DFT results

We ran r²SCAN+D3(BJ) on AlB3N4 [Pmm2] and found that its unit cell volume is 82.63 Å³, its number of formula units Z is 1 and its volume per atom is 10.33 Å³.
We ran r²SCAN on Rb3CsTeSSe4 [Cm] and found that its volume of the unit cell is 723.8 Å³, its number of formula units Z is 2 and its volume per atom is 36.19 Å³.
We ran r²SCAN+U on MgV3O6 [P1] and found that its cell volume is 112.1 Å³, its number of formula units Z is 1 and its volume per atom is 11.21 Å³.
When BeB144O23 [Cm] is calculated with r²SCAN, the conventional cell volume (336 atoms) is 2456 Å³.
We ran r²SCAN+U on Fe4CoZnO8 [R3m] and found that its cell volume (hexagonal axes) is 448.6 Å³ and its number of atoms in the cell is 42.
We ran PET-MAD-S 1.6 (machine-learned potential) on PdPtB [Fdd2] and found that its conventional cell volume is 622.8 Å³ and its number of formula units Z is 16.
When Er2H2IBr3 [P3m1] is calculated with r²SCAN+rVV10, the volume of the unit cell (8 atoms) is 179.8 Å³ and the volume per atom is 22.47 Å³.
We ran GGA-PBEsol on GeSi2C3 [Cm] and found that its cell volume V is 304.8 Å³ and its number of atoms in the cell is 24.
We ran GGA-PBE on LaNaAs2 [Cmcm] and found that its cell volume V is 421.4 Å³, its number of atoms in the cell is 16 and its volume per atom is 26.34 Å³.
We ran LDA on Cu2ZnBaP2 [P-3m1] and found that its cell volume V (Z = 1) is 101.8 Å³ and its volume per atom is 16.97 Å³.
We ran PBEsol+D3(BJ) on Cs2MgCl4 [I4/mmm] and found that its cell volume is 408.7 Å³, its number of formula units Z is 2 and its volume per atom is 29.19 Å³.
When ReTiTe4 [P-6m2] is calculated with rev-vdW-DF2, the unit cell volume (6 atoms) is 157.6 Å³.